Calculations on free holes in ordered BeSe0.5S0.5 (I-42d, tetragonal) with HSE06+SOC yield a maximum power factor divided by relaxation time at room temperature with a Seebeck coefficient magnitude of at least 100 μV/K of 9.3 ×10¹⁰ W/(m K² s).